First-principles data

1. Cu2Ge(PO4)2(OH)2·4H2O (P21/c): r2SCAN S_vib at 50 K 26 J/(mol K), S_vib at 100 K 96 J/(mol K), S_vib at 200 K 255 J/(mol K), S_vib at 298 K 397 J/(mol K), S_vib at 600 K 728 J/(mol K), S_vib at 1000 K 1024 J/(mol K)
2. MnHf4(PO4)6 (R-3): r2SCAN+U S_vib at 50 K 52 J/(mol K), S_vib at 100 K 175 J/(mol K), S_vib at 200 K 416 J/(mol K), S_vib at 298 K 620 J/(mol K), S_vib at 600 K 1088 J/(mol K), S_vib at 1000 K 1494 J/(mol K)
3. ScCrV2O6 (No. 1): r2SCAN+U molar heat capacity at constant volume at 50 K 11 J/(mol K), molar heat capacity at constant volume at 100 K 53 J/(mol K), molar heat capacity at constant volume at 200 K 138 J/(mol K), molar heat capacity at constant volume at 298 K 185 J/(mol K), molar heat capacity at constant volume at 600 K 230 J/(mol K), molar heat capacity at constant volume at 1000 K 242 J/(mol K)
4. MgZr2Ta (No. 65): r2SCAN hull distance 90 meV atom⁻¹, atomization energy per atom 5.19 eV/atom, N(E_F) 0.74 per eV per atom, Sommerfeld parameter γ from the bare DOS at E_F 7.00 mJ/(mol K²), volumetric mass density 7.45 g/cm^3, formation energy with SOC 0.075 eV/atom